Calculated properties

| formula | symmetry | system | method | remark | result |
|---|---|---|---|---|---|
| CoIr3(11-20) slab | P-6m2, hexagonal | film 6.7 angstroms in thickness | optB88-vdW | doubtful: it includes the strain energy of another functional's geometry | surface formation energy 3.45 J m-2 |
| InCo2Ti2 | P4/mbm, tetragonal | - | r²SCAN | - | volume 14.7 A^3/atom |
| MnTaTi2 | P4/mmm, tetragonal | point defect Zr_Ti, 1 out of 16 | HSE | - | substitution energy 0.67 eV |
| La6RuZn5 | Immm | - | r²SCAN | - | ε2 at 0.5 eV excluding the intraband (Drude) term 89; ε2 at 0.75 eV excluding the intraband (Drude) term 45; ε2 at 1 eV excluding the intraband (Drude) term 34; ε2 at 1.25 eV excluding the intraband (Drude) term 28; ε2 at 1.5 eV excluding the intraband (Drude) term 23; ε2 at 2 eV excluding the intraband (Drude) term 23 |
| Hf2Be3O7 | P-421m, tetragonal | - | r²SCAN | - | volume 9.0 A^3/atom |
| Hg2Cd2STe3(11-20) slab | R3m, rhombohedral | film 6.7 angstroms in thickness | PBEsol+D3(BJ) | - | surface ionization potential (IP) 5.18 eV |
| PoSe2 | P-3m1, trigonal | temperature: 300 | r2SCAN+rVV10 | - | κL along c at 300 K (r2SCAN-BTE) 1.47 W m-1 K-1 |
| AlCuCo2 | I4/mmm, tetragonal | - | EAM (force field) | - | stiffness matrix element C44 56.29 GPa; isotropic Poisson ratio (VRH) 0.337; polycrystalline P-wave velocity 4.484 km s⁻¹; transverse sound velocity vt of the polycrystalline aggregate 2.225 km s⁻¹; elastic Debye temperature θD 320.0 K |
| Fd-3m ZnAl2O4(111) on Pmc21 ScAlN2(100) [wurtzite (11-20)] | - | - | r2SCAN+rVV10 | - | closest atomic contact across the interface 1.75 Å |
| RuFeNiMgO6 | R3, rhombohedral | - | HSE | - | calculated min. direct gap 2.29 eV |
| Mn2Er2O7 | Fd-3m, cubic | - | r2SCAN+U | - | average QTAIM atomic volume of Er 12.0 Å³; average QTAIM atomic volume of Mn 6.8 Å³; average QTAIM atomic volume of O 11.7 Å³ |
| TlCs2F5 | C2/m, monoclinic | - | r²SCAN | - | zz component of the Tl electric-field-gradient tensor in its principal axis system -10.1 ×10²¹ V/m²; η of the EFG at Tl 0.74 |